When γ′-TiNi3 is calculated with r2SCAN, the net moment is 0.00 μB/formula unit.
When cubic Br6 Na2 Si1 (Fm-3m) is calculated with optB86b-vdW, the net moment is 0.00 μB/formula unit.
When WS2 (P-62c) is calculated with vdW-DF3-opt2, the net moment is 0.00 μB/formula unit.
When hexagonal B1 Fe6 Sn2 (P-62m) is calculated with r2SCAN, the net moment is 14.15 μB/formula unit.
When hexagonal W12C12H (P-6m2) is calculated with r2SCAN, the net moment is 0.00 μB/formula unit.
When rhombohedral I6 Os1 Tl1 (R-3m) is calculated with r2SCAN, the net moment is 0.00 μB/formula unit.
We ran HSE06 on TlMg7RhSn15O40 (Pm) and found that its net moment is 0.00 μB/formula unit.
We ran r²SCAN+U on CrSi2O6 (C2) (remark: the magnetic order is undecided) and found that its net moment is 2.00 μB/formula unit.
When orthorhombic Br4 Li2 Mg1 (Cmmm) is calculated with r²SCAN+rVV10, the net moment is 0.00 μB/formula unit.
We ran HSE06 on rhombohedral Al1 C1 O1 Sc1 (R-3m) and found that its net moment is 0.00 μB/formula unit.
When rhombohedral Bi2 Hg3 Sb2 (R-3m) is calculated with r²SCAN+D4, the net moment is 0.00 μB/formula unit.
When rhombohedral Fe1 O3 Sc1 (R3c) is calculated with WC (remark: other calculations of this phase find no net moment), the net moment is 2.49 μB/formula unit.
When Co2Ga3 (P-3m1) is calculated with r2SCAN, the net moment is 1.31 μB/formula unit.
We ran PBE on CsCl-type VRu and found that its net moment is 0.6 μB/formula unit.
When BaNb2V2O10 (R-3m) is calculated with r2SCAN (remark: the magnetic order is undecided), the net moment is 2.00 μB/formula unit.
When cubic Cr1 Fe3 (Pm-3m) is calculated with r2SCAN, the net moment is 3.8 μB/formula unit.